ZnSiSb2 (I-42d), temperature: 300 by r2SCAN+rVV10 → κL along c at 300 K (r2SCAN-BTE) 20.63 W/(m K)
Be₂B₂O₅ (Ima2), temperature: 300 by DFT-r2SCAN → κL along c at 300 K (r2SCAN-BTE) 28.47 W/(m K)